We ran r2SCAN+D3(BJ) on Li2SiSeS2 (#9) and found that its energy of mixing from Li2SiSe3 and Li2SiS3 in the Cc structure is -9.760 meV/atom.